DFT results

1. tetragonal Ruddlesden-Popper Sr3Hf2O7 [I4/mmm, #139]: HSE06 high-frequency dielectric constant 3.69, index of refraction 1.92, n_max − n_min 0.010, normal-incidence reflectivity from ε_∞ 0.100, electronic polarizability 19.9 Å³ per formula unit
2. Sr3NiIrO6 [R-3c, #167]: PBEsol+U high-frequency dielectric constant 5.98, vibrational part of the static dielectric constant 8.93, index of refraction 2.45, n_max − n_min 0.503, normal-incidence reflectivity from ε_∞ 0.176, electronic polarizability 21.8 Å³ per formula unit
3. C2H9FeNO7P2 [P-1, #2]: r2SCAN+U+rVV10 and HSE06 high-frequency dielectric constant 2.61, vibrational part of the static dielectric constant 2.55, index of refraction 1.62, n_max − n_min 0.032, normal-incidence reflectivity from ε_∞ 0.056, electronic polarizability 16.4 Å³ per formula unit
4. Lu6Si4O17 [P2/c, #13]: HSE06 high-frequency dielectric constant 3.12, index of refraction 1.77, n_max − n_min 0.025, normal-incidence reflectivity from ε_∞ 0.077, electronic polarizability 33.9 Å³ per formula unit
5. CaBi2O6 [P-31m, #162]: HSE06 high-frequency dielectric constant 4.03, index of refraction 2.01, n_max − n_min 0.314, normal-incidence reflectivity from ε_∞ 0.112, electronic polarizability 15.9 Å³ per formula unit
6. Ba3Sc4O9 [R-3, #148]: HSE06 high-frequency dielectric constant 4.04, index of refraction 2.01, n_max − n_min 0.042, normal-incidence reflectivity from ε_∞ 0.113, electronic polarizability 27.7 Å³ per formula unit
7. CdC4N2H4Cl2 [C2/m, #12]: HSE06 high-frequency dielectric constant 3.03, index of refraction 1.74, n_max − n_min 0.166, normal-incidence reflectivity from ε_∞ 0.073, electronic polarizability 15.8 Å³ per formula unit
8. BaZnSi3O8 [P-1, #2]: HSE06 high-frequency dielectric constant 2.54, index of refraction 1.59, n_max − n_min 0.027, normal-incidence reflectivity from ε_∞ 0.052, electronic polarizability 15.3 Å³ per formula unit
9. silicon monotelluride [Cm, #8]: HSE06 high-frequency dielectric constant 8.89, index of refraction 2.98, n_max − n_min 0.528, normal-incidence reflectivity from ε_∞ 0.248, electronic polarizability 10.6 Å³ per formula unit
10. Sc2In4O9 [P-3c1, #165]: r2SCANh high-frequency dielectric constant 4.10, lowest optical phonon frequency at Γ 78 1/cm, highest zone-centre vibrational frequency including the LO shift 665 1/cm
11. half-Heusler ThPtSn: HSE06 high-frequency dielectric constant 19.2, index of refraction 4.38, n_max − n_min 0.000, normal-incidence reflectivity from ε_∞ 0.395, electronic polarizability 16.1 Å³ per formula unit
12. Fe5NbO10 [P-1, #2]: HSE06, on the structure from r2SCAN+U high-frequency dielectric constant 5.77